DFT results

formula & space group & method & result \\
\hline
SrZnAs$_2$O$_7$ & P2$_1$/c, monoclinic & r2SCAN & effective electron mass at 32° to the [101] direction 0.43 mₑ; effective electron mass in the b direction 0.45 mₑ; effective electron mass at 18° to the [10−1] direction 0.47 mₑ \\
ThHSI & R3m, rhombohedral & r²SCAN+rVV10 & effective mass of electrons in the (001) plane 1.2 mₑ; electron mass parallel to the c-axis 29 mₑ \\